Q: What does HSE06 hybrid DFT give for TaW3S8 in P-6m2 (on the lattice of TaW3Se8)?
A: The calculated band-gap energy is 0.00 eV.

Task: estimate the DFT-LDA result for trigonal selenium in P3_121 (+2.25% shear strain between [0001] and [1-100]).
Answer: calculated band-gap energy 1.12 eV
Measurements on unstrained Se (P3121) find a band gap of 1.8 eV (0 K).

Task: estimate the GLLB-SC result for C2H6Hg in P2_1/c (on the lattice of C2H6Zn).
Answer: calculated band-gap energy 6.55 eV

Q: What does HSE06 hybrid DFT give for K2TlYO4 in P2/m?
A: The calculated band-gap energy is 2.64 eV.